Simulation summary

Task: estimate the r²SCAN shifted to the HSE06 gap result for rhombohedral U3RhCs2O12 in R-3m.
Answer: theoretical E_onset − E_g 0.01 eV, direct absorption onset at α = 10 μm⁻¹ 1.61 eV, α at 589 nm (direct transitions only) 0.63 per μm and ideal solar conversion efficiency of a 0.5 micron thick PV cell without phonon-assisted absorption 27.8 %

Q: What does r2SCAN give for rhombohedral ZnSc3N in R-3c?
A: The EFG tensor eigenvalue V_zz for Sc is -6.57 ×10²¹ V/m², the quadrupole asymmetry parameter for scandium is 0.02, the Sc NQCC (absolute value) is 35.0 MHz, the position of the highest-frequency peak in the scandium NQR spectrum is 7.49 MHz, the EFG tensor eigenvalue V_zz for Zn is -1.27 ×10²¹ V/m² and the quadrupole asymmetry parameter for zinc is 0.00.

Task: estimate the r2SCAN result for the (131) surface of YTcSi2 in Cmcm.
Answer: specific surface energy 1.50 J m-2

Q: What does r²SCAN with the coupling to phonons give for trigonal Nb5Sc4C4N5 in P-3m1 (spin-orbit: if heavy)?
A: The Sommerfeld coefficient γ (r2SCAN, SOC-corrected where applicable) is 20.22 mJ/(mol K²).